DFT results

Task: estimate the r²SCAN result for SrMoO4 (R-3m) (on the lattice of SrUO4).
Answer: lowest zone-centre optic mode frequency (negative when imaginary) -402.2 cm⁻¹